formula, space group, functional, real part of the dielectric constant at a wavelength of 633 nm, Im(ε) at 633 nm
Sc4AsS3, Cmmm, DFT (r2SCAN), -0.56, 2.4
Ca2GeRh5Si2, "P4/mbm, #127", DFT (r2SCAN), -0.22, 20
Cu4NiSn, "Pmmn, #59", DFT (r2SCAN), -9.5, 17
HfNbBi, C2/m, DFT (r2SCAN), 9.8, 23
Al3Ge2PtY3, "P-62m, #189", DFT (r2SCAN), 8.8, 22
OZnZr6, "P-1, #2", DFT (r2SCAN), 0.51, 25
CdHf, "P4/nmm, #129", DFT (r2SCAN), -2.9, 27
S2Se3Y6, "R-3m, #166", r2SCAN+rVV10, -6.6, 5.7